DFT (PBEsol) gives CaTiV₂O₈ (I-4m2, #119) (at the lattice parameters of CaZrV₂O₈) (remark: doubtful: two programs disagree under PBEsol) a lowest zone-centre optic mode frequency (negative when imaginary) of -102.5 cm^-1.
r2SCAN meta-GGA gives KInTe₂ (I4/mcm, #140) a lowest zone-centre optic mode frequency (negative when imaginary) of 52.26 cm^-1, a mean phonon thermal conductivity κph at a temperature of 300 K of 1.350 W m⁻¹ K⁻¹, a 300 K lattice thermal conductivity (LTC) transverse to the c axis of 0.717 W m⁻¹ K⁻¹, a κph ∥ c at 300 K of 2.615 W m⁻¹ K⁻¹ and an average lattice thermal conductivity of the isotopically pure crystal at 300 K of 1.361 W m⁻¹ K⁻¹.
MACE-MPA-0 (machine-learned potential) gives VSiC₂ (P3m1, #156) a lowest zone-centre optic mode frequency (negative when imaginary) of 79.73 cm^-1.
r2SCAN meta-GGA predicts that BaBO₃ (P1, #1) (under 4.5 GPa pressure) has a lowest zone-centre optic mode frequency (negative when imaginary) of 72.26 cm^-1, a mean high-frequency relative permittivity of 2.987 and a directionally averaged long-wavelength refractive index of 1.728.
PET-MAD-S 1.6+D3(BJ) (machine-learned potential) gives PtCl₃I (C2/m, #12) (remark: doubtful) a lowest zone-centre optic mode frequency (negative when imaginary) of 52.24 cm^-1.
DFT (PBEsol) predicts that Cu₃SbS₄ (P-43m, #215) has a lowest zone-centre optic mode frequency (negative when imaginary) of 73.61 cm^-1.
DFT (PBEsol) gives Cu2CdGeS4 (I-4) (on the lattice of Cu2ZnGeS4) a lowest zone-centre optic mode frequency (negative when imaginary) of 56.71 cm^-1.
HSE06 hybrid DFT gives TiHfSb (I4/mmm, #139) a lowest zone-centre optic mode frequency (negative when imaginary) of 80.64 cm^-1.
PET-OMAD-S (machine-learned potential) predicts that TaCr₂ (Fd-3m, #227) (uniaxial strain ε = +1% along [111]) has a lowest zone-centre optic mode frequency (negative when imaginary) of 141.8 cm^-1.
PET-OMat-S (machine-learned potential) gives D019 Fe3Sn (P63/mmc) (+0.5% uniaxial strain along [1-100]) a lowest zone-centre optic mode frequency (negative when imaginary) of 108.1 cm^-1.
DFT (PBEsol) gives ZrAg₅ (Cmmm, #65) a lowest zone-centre optic mode frequency (negative when imaginary) of 90.82 cm^-1.
DFT (PBEsol) gives diantimony pentaselenide (Sb₂Se₅) (Fdd2, #43) a lowest zone-centre optic mode frequency (negative when imaginary) of 10.34 cm^-1, a mean high-frequency relative permittivity of 7.184 and a directionally averaged long-wavelength refractive index of 2.680.